At the r2SCAN+rVV10 level, CsBa2Br3Cl2 (P21/c) shows a ρ of 4.30 g/cc, a ΔE vs. competing phases of 37 meV atom⁻¹ and a cohesion energy of 4.14 eV per atom. At the PBEsol level, Ga₂AlP₂As (P3m1) shows an atomic volume of 21.0 Å³/atom. According to PBE, Zn5Sn (R32) has a ΔHf of 0.09 eV per atom. At the r2SCAN+rVV10 level, Li₂TiSe₃ (C2/m) shows a net magnetic moment μ of 0.00 μB per atom. According to r2SCAN, NaCoIn5 (P4/mmm) has a site magnetic moment (max.) of 0.76 μ_B, a magnetic polarization J of 0.04 T, an absolute value of the spin polarization at EF of 2 % and a ferromagnetic stabilization energy relative to the lowest competing magnetic order of 8 meV per magnetic atom. According to r2SCAN+rVV10, ZrNHCl₂ (Pnma) has a ρ of 3.13 g/cc and a cohesion energy of 4.54 eV per atom. At the PBE level, MgZnTe₂ (P6₃mc) shows an atomic volume of 32.9 Å³/atom. According to PBEsol, an AuIn₂(100) slab (P4/nmm) (d_slab = 3.5 Å) has an electronic DOS in a window of about ±0.2 eV centered on the Fermi energy of 0.396 states/eV per atom.